First-principles data

Crystal  Method  Remark  Index of refraction at 1550 nm
amorphous germanium-tellurium-selenium (31 at.% Ge, 36 at.% Te and 33 at.% Se)  r2SCAN with HSE06's shift  a learned potential made the glass  3.519